We ran DFT (r2SCAN) on BaAu6Zn12 (R-3m, no. 166) and found that its Ba 5d PDOS at E_F (states/eV/Ba atom) is 0.78, its Au 5d PDOS at E_F (states/eV/Au atom) is 0.041 and its Zn 3d PDOS at E_F (states/eV/Zn atom) is 0.005.
We ran r²SCAN + SOC on HgZnSe2 (I-42d, no. 122) (remark: The undoped crystal's own electrons and holes change the coefficient by 10 μV/K or more up to 10¹⁸ per cm³ at 600 K and up to 10¹⁹ at 900 K, and the second set's often at heavier doping and lower temperature too. Those values, of which some even have their sign reversed, hang on the gap, and on giving electrons and holes the same relaxation time. r2SCAN usually makes a gap too narrow. HSE06 gives these bands a gap of 0.92 eV) and found that its intrinsic Seebeck coefficient at room temperature with DOS scattering is -629 μV/K, its intrinsic Seebeck coefficient at 600 K with DOS scattering is -294 μV/K and its intrinsic Seebeck coefficient at 900 K with DOS scattering is -187 μV/K.